DFT results

B2Ir3Sr (P6/mmm) by r2SCAN meta-GGA -> shear modulus 138 GPa, Young's modulus 347 GPa, Poisson ratio 0.25, density 13.9 g/cm³, hydrostatic bulk modulus 235 GPa, universal anisotropy index 0.06
Ba2Li2Mn6OP4Se2 (I4/mmm) by r2SCAN meta-GGA -> shear modulus 35 GPa, Young's modulus 89 GPa
Hf3Ge (P42/n) by r2SCAN meta-GGA -> shear modulus 68 GPa, Young's modulus 174 GPa
Cu2GeTeS2 (Cc) by r2SCAN meta-GGA -> shear modulus 31 GPa, Young's modulus 81 GPa
Al7CrO48Ta16 (Fmmm) by r2SCAN meta-GGA -> shear modulus 128 GPa, Young's modulus 329 GPa
AlScV (Imma) by r2SCAN meta-GGA -> shear modulus 55.6 GPa, Young's modulus 139 GPa, Poisson ratio 0.25, density 3.75 g/cm³, hydrostatic bulk modulus 90.8 GPa, universal anisotropy index 0.49
Al4AuCa (Cmcm) by r2SCAN meta-GGA -> shear modulus 49.4 GPa, Young's modulus 123 GPa, Poisson ratio 0.24, density 4.98 g/cm³, hydrostatic bulk modulus 79.7 GPa, universal anisotropy index 0.39
B2Ni2Zr (I4/mmm) by r2SCAN meta-GGA -> shear modulus 152 GPa, Young's modulus 378 GPa, Poisson ratio 0.24, density 7.43 g/cm³, hydrostatic bulk modulus 245 GPa, universal anisotropy index 0.29
BrCl2CsPb (P4/mbm) by r2SCAN+rVV10 -> shear modulus 9.6 GPa, Young's modulus 25.6 GPa, Poisson ratio 0.33, density 4.56 g/cm³, hydrostatic bulk modulus 23.9 GPa, universal anisotropy index 1.4
Ca2Hf3O8 (C2/m) by r2SCAN meta-GGA -> shear modulus 55 GPa, Young's modulus 144 GPa
rubidium sesquioxide (Rb4(O2)3) (Fdd2) by r2SCAN meta-GGA -> shear modulus 8.7 GPa, Young's modulus 23.5 GPa, Poisson ratio 0.35, density 3.64 g/cm³, hydrostatic bulk modulus 26.3 GPa, universal anisotropy index 0.93; vs experimental value: Rb4(O2)3 (I-43d): density 3.53 g/cm³ (273 K)
KFeAlH6 (P312) by r2SCAN meta-GGA -> shear modulus 25 GPa, Young's modulus 64 GPa
GeSbSe (P-3m1) by r2SCAN+rVV10 -> shear modulus 16 GPa, Young's modulus 39 GPa
Ge4InPd2Y4 (C2/m) by r2SCAN meta-GGA -> shear modulus 55 GPa, Young's modulus 139 GPa
O8SnZn6 (Fm-3m) by r2SCAN meta-GGA -> shear modulus 63 GPa, Young's modulus 168 GPa
LiY3Si2O8F2 (C2/c) by r2SCAN meta-GGA -> shear modulus 68.0 GPa, Young's modulus 171 GPa, Poisson ratio 0.26, density 4.36 g/cm³, hydrostatic bulk modulus 116 GPa, universal anisotropy index 0.11
chalcopyrite cadmium germanium phosphide by r2SCAN meta-GGA -> shear modulus 38.9 GPa, Young's modulus 99.4 GPa, Poisson ratio 0.28, density 4.57 g/cm³, hydrostatic bulk modulus 74.1 GPa, universal anisotropy index 0.68; vs experimental value: density 4.48 g/cm³ (chalcopyrite)
CrGaRuTi (F-43m) by r2SCAN meta-GGA -> shear modulus 101 GPa, Young's modulus 256 GPa, Poisson ratio 0.26, density 7.96 g/cm³, hydrostatic bulk modulus 181 GPa, universal anisotropy index 0.32
O5SSn (C2/c) by r2SCAN meta-GGA -> shear modulus 32.3 GPa, Young's modulus 83.4 GPa, Poisson ratio 0.29, density 4.15 g/cm³, hydrostatic bulk modulus 64.5 GPa, universal anisotropy index 2.4
Ba2Sn2Te (R-3m) by r2SCAN meta-GGA -> shear modulus 20 GPa, Young's modulus 51 GPa
Sc6MgSn (P4/mmm) by r2SCAN meta-GGA -> shear modulus 38.5 GPa, Young's modulus 95.3 GPa, Poisson ratio 0.24, density 3.63 g/cm³, hydrostatic bulk modulus 60.2 GPa, universal anisotropy index 0.50
BiCaLa2O6 (R3) by r2SCAN meta-GGA -> shear modulus 42.4 GPa, Young's modulus 111 GPa, Poisson ratio 0.31, density 6.46 g/cm³, hydrostatic bulk modulus 86.8 GPa, universal anisotropy index 0.43
Mo3Np2Si4 (P21/c) by r2SCAN meta-GGA -> shear modulus 93.6 GPa, Young's modulus 234 GPa, Poisson ratio 0.25, density 9.49 g/cm³, hydrostatic bulk modulus 157 GPa, universal anisotropy index 0.06
PtPS4 (P-1) by r2SCAN+rVV10 -> shear modulus 7.7 GPa, Young's modulus 19.9 GPa, Poisson ratio 0.29, density 4.08 g/cm³, hydrostatic bulk modulus 13.2 GPa, universal anisotropy index 6.3
BiCa2Pd5 (I4mm) by r2SCAN meta-GGA -> shear modulus 17.7 GPa, Young's modulus 49.6 GPa, Poisson ratio 0.40, density 9.00 g/cm³, hydrostatic bulk modulus 79.4 GPa, universal anisotropy index 0.97
AlGa4Rh5 (P4/mmm) by r2SCAN meta-GGA -> shear modulus 83.9 GPa, Young's modulus 222 GPa, Poisson ratio 0.32, density 10.1 g/cm³, hydrostatic bulk modulus 212 GPa, universal anisotropy index 0.03
Al2Pd2Zn3 (C2/m) by r2SCAN meta-GGA -> shear modulus 53.9 GPa, Young's modulus 143 GPa, Poisson ratio 0.33, density 7.76 g/cm³, hydrostatic bulk modulus 137 GPa, universal anisotropy index 3.3
Ca2Ir (I4/mcm) by r2SCAN meta-GGA -> shear modulus 26.9 GPa, Young's modulus 69.6 GPa, Poisson ratio 0.29, density 5.99 g/cm³, hydrostatic bulk modulus 55.9 GPa, universal anisotropy index 0.44
lithium iron fluorosulfate (LiFe(SO4)F) (P-1) by r2SCAN+U -> shear modulus 34 GPa, Young's modulus 89 GPa
Sn4Bi3 (R-3m) by r2SCAN+rVV10 -> shear modulus 24.8 GPa, Young's modulus 63.6 GPa, Poisson ratio 0.28, density 8.51 g/cm³, hydrostatic bulk modulus 48.2 GPa, universal anisotropy index 2.3
C7H4CdN4O3 (P21/c) by r2SCAN+rVV10 -> shear modulus 8.4 GPa, Young's modulus 22.8 GPa, Poisson ratio 0.37, density 2.57 g/cm³, hydrostatic bulk modulus 24.0 GPa, universal anisotropy index 3.3
Sr3Ru4O12 (I4/mmm) by r2SCAN meta-GGA -> shear modulus 95 GPa, Young's modulus 240 GPa